First-principles data

Calculations on the (01-12) surface of Ba6Os2ON6 (R-3) (ending in 2 N over Ba2Os2N2) with r²SCAN yield a work function of 2.9 eV.
With r²SCAN, we obtain for the (110) surface of ZrGa2 (Cmmm) a work function of 4.5 eV.
Calculations on the (012) surface of NiPt2 (Pnma) with r²SCAN yield a work function of 5.2 eV.
Calculations on a (221)-oriented surface of LuCrB₄ (Cmmm, no. 65) (NSP calculation) with r2SCAN+rVV10 yield a work function of 4.3 eV.